Simulation summary

HSE06 run on marcasite-type RuN2, fluorine substitutional on nitrogen, 1 in 16 finished: density of states within about 0.4 eV of the Fermi level = 0.188 states/eV per atom
HSE06 + spin-orbit coupling run on beta-YF3, holes (remark: The holes are so heavy that they may hop rather than move in bands, which the calculation assumes) finished: Seebeck coefficient at 300 K (doping 1e+18 per cm³) = 823 μV/K, Seebeck coefficient at 300 K (doping 1e+19 per cm³) = 624 μV/K, Seebeck coefficient at 300 K (doping 1e+20 per cm³) = 426 μV/K, Seebeck coefficient at 300 K (doping 1e+21 per cm³) = 232 μV/K
r2SCAN+rVV10 run on trigonal HfZr2Se6 (P-3m1) finished: bulk over shear modulus = 1.43, longitudinal sound speed = 3.33 km/s, transverse sound speed = 2.01 km/s, mean sound speed = 2.22 km/s, Debye temperature = 224 K, minimum lattice thermal conductivity = 0.47 W/(m K)
r2SCAN run on monoclinic Zn7Al5 (C2/m) finished: volume = 16 Å³/atom
r2SCAN run on Sc4MgRu3 (P4/mmm) finished: field gradient Vzz (Mg) = -0.37 ×10²¹ V/m², field gradient's asymmetry (Mg) = 0.00, quadrupole coupling size (Mg) = 1.79 MHz, highest NQR line (Mg) = 0.536 MHz
r2SCAN run on GdS2 (P21/c) finished: rms displacement along one axis at 0 K (Gd) = 0.035 Å, rms displacement along one axis at 0 K (S) = 0.051 Å
r2SCAN run on cubic BaOsO3, at 12 GPa (remark: without LO-TO splitting) finished: highest zone-center phonon = 648 cm-1
r2SCAN+rVV10 run on Ag4SiO4(111)/CdCN2(01-12) stack finished: work of separation = 0.795 J/m², shortest distance across = 2.12 Å, interface dipole = 0.169 eV
PBEsol+SOC run on ScIn2N3 (Immm), neutral In vacancy, 30-atom cell (remark: doubtful: the moment doesn't fit the electron count, so bands are partly filled on this k-mesh) finished: net spin moment of the cell = 1.641 μB, largest spin moment on one atom = 0.166 μB, largest orbital moment on one atom, in size = 0.001 μB
r2SCAN run on hexagonal UCoSbH2 (P6_3/mmc) finished: computed band gap = 0.0 eV
r2SCAN run on Ba3MgAu (C2/m) finished: nearest neighbours (Ba–Au) = 3.29 Å, nearest neighbours (Mg–Mg) = 3.36 Å
r2SCAN run on triclinic Ag5Au4Al (P-1) finished: states at the Fermi level per eV per atom of its element (Ag 4d) = 0.045, states at the Fermi level per eV per atom of its element (Au 5d) = 0.078, states at the Fermi level per eV per atom of its element (Al 3p) = 0.49
r2SCAN+U run on Sr2MnNbO6 (C2/m) finished: magnetic moment = 0.0 μB/atom
r2SCAN run on CsCl-type MnNi finished: permittivity at 633 nm (ε1) = -2.4, permittivity at 633 nm (ε2) = 15
HSE06 + spin-orbit coupling run on monoclinic CuCdAlTe3 (Cm) finished: undoped carriers of each sign (900 K) = 5.3e+15 per cm³
r2SCAN run on GdRu2SiC (Cmcm), 99Ru Mössbauer spectrum finished: isomer shift against Ru metal (Ru) = -0.12 mm/s, quadrupole coupling (Ru) = -0.63 mm/s, field gradient Vzz (Ru) = -8.12 ×10²¹ V/m², field gradient's asymmetry (Ru) = 0.48
r2SCAN run on YSc2Ru2 (P4/mbm) finished: permittivity at 633 nm (ε1) = 0.74, permittivity at 633 nm (ε2) = 23
SCAN run on monoclinic Mg7Si4O14(OH)2 (C2) finished: isotropic shear modulus = 98.6 GPa, isotropic Young's modulus = 243 GPa, isotropic Poisson's ratio = 0.230
r2SCAN run on Chevrel-phase AgMo6S8, (01-12) slab, terminated by S over S and Mo finished: work function = 5.4 eV
HSE06 run on rhombohedral Li2MgCoN2 (R3m) (remark: not the ground state) finished: largest spin moment on one atom = 2.528 μB
HSE06 + spin-orbit coupling run on tetragonal Ba4Bi2O (I4mm), electrons as charge carriers finished: highest power factor over relaxation time (with a coefficient of at least 100 microvolt per K, 300 K) = 2.2 ×10¹⁰ W/(m K² s), highest power factor over relaxation time (with a coefficient of at least 100 microvolt per K, 600 K) = 6.1 ×10¹⁰ W/(m K² s)
PBEsol+DMFT at 600 K with a fixed double counting run on tetragonal Ni3Pd5Ag (I4mm) finished: magnetic ions' share of the states at the poorer edge of the gap by DMFT, taken as 0 if there is no gap or a wide band sets it = 0.00 %
r2SCAN run on rhombohedral La12RhIr6 (R-3) finished: computed band gap with spin-orbit coupling = 0.00 eV
r2SCANh run on RbHfAsSe (P21/m) finished: magnetic moment = 0.0 μB/atom